Calculated properties

Compound; Symmetry; Case; Method; Remark; Result
monoclinic cesium barium niobium sulfide (CsBaNbS4); P21/m, #11; -; r²SCAN+rVV10; -; "m_e*[010] 0.90 m0; effective mass m_n* for electrons 9° away from [10−1] 3.2 m0; effective mass m_n* for electrons 11° away from [101] 3.6 m0"
monoclinic lanthanum palladium selenide (La6PdSe5); C2/m, #12; -; r²SCAN+rVV10; -; "imaginary part of the interband dielectric function at 0.5 eV 53; imaginary part of the interband dielectric function at 0.75 eV 46; imaginary part of the interband dielectric function at 1 eV 36; imaginary part of the interband dielectric function at 1.25 eV 16; imaginary part of the interband dielectric function at 1.5 eV 6.8; imaginary part of the interband dielectric function at 2 eV 2.8"
La2Rh4Bi3Sb; P-4m2; -; r²SCAN; -; electronic DOS at the Fermi energy 0.56 per eV per atom
CaCu3Ga2Nb2O12; Pn-3; -; r²SCAN; -; CBM effective mass 7.50 m0
orthorhombic potassium gallium arsenide (K3Ga2As2); Immm, #71; -; r²SCAN+rVV10; -; "n(K 3p) per atom summed over filled states 6.0; centroid of the occupied K 3p PDOS (E_F = 0) -15.23 eV; n(Ga 4s) per atom summed over filled states 1.1; centroid of the occupied Ga 4s PDOS (E_F = 0) -7.10 eV; n(Ga 4p) per atom summed over filled states 2.2; n(As 4s) per atom summed over filled states 1.6"
monoclinic potassium lead uranium selenide (K3Pb2USe6); C2/m, #12; -; r²SCAN+rVV10; -; E(VB) − E(VB−1) in the spin channel of the valence-band maximum 0.04 eV
Fe2Al3Si3; P21/c; at 600 K; r²SCAN; "metallic, and in good metals electrons carry most of the heat; the lattice part leaves out scattering by electrons, so may be too high"; "grain-interior phonon thermal conductivity parallel to a at 100 nm grain size 1.4 W/mK; b-axis lattice thermal conductivity of a single 100 nm grain 1.5 W/mK; c-axis lattice thermal conductivity of a single 100 nm grain 1.6 W/mK"
tetragonal intermetallic TbTa4Fe10Al5; I4/mmm, #139; (001) surface plane; r²SCAN; -; γ_surf 1.35 J m⁻²
rhombohedral zirconium iron boride (Zr3Fe7B2); R-3m, #166; -; r²SCAN; -; net magnetic moment μ 0.00 μ_B/atom
hexagonal manganese aluminum germanide (MnAl6Ge2); P-62m, #189; -; r²SCAN+rVV10; -; atomic volume 15.7 Å³/atom
ZnAlMoO4; P-4m2; (110) surface; r²SCAN; may be polar; γ_surf 1.68 J m⁻²
tetragonal intermetallic Sc3Au4; I4/mmm, #139; -; GGA-PBEsol; doubtful: the average over energy may be far from the value at the Fermi level itself, and can even change the other way; density of states within about 0.4 eV of the Fermi energy 0.711 states/eV per atom
Mn3PdN antiperovskite; -; (111) surface plane, top layer half a layer of N, then Mn3Pd; r²SCAN; -; displacement of surface nitrogen atoms away from the middle of the slab -0.24 Å
Nd2O2Se (0001) with a La2Si2O7 (001) overlayer; -; -; r²SCAN+rVV10 with HSE06 band edges; 4f levels left out; "valence band discontinuity ΔE_v (positive if higher in La2Si2O7) -2.85 eV; conduction band discontinuity ΔE_c (positive if higher in La2Si2O7) 1.11 eV"
RbGdW2O8; C2/c; -; r²SCAN shifted to the HSE06 gap; -; "RI at 589 nm (61° from the c axis) 2.08; real part of the refractive index at 589 nm with the electric field 21° off the a axis 2.13; real part of the refractive index for E ∥ b at 589 nm 2.14"
triclinic C14H28CdN2O12S2; P-1, #2; -; r²SCAN+rVV10; -; "formation energy relative to the convex hull 122 meV atom⁻¹; cohesive energy per atom 4.41 eV atom⁻¹; density 1.79 g/cm3"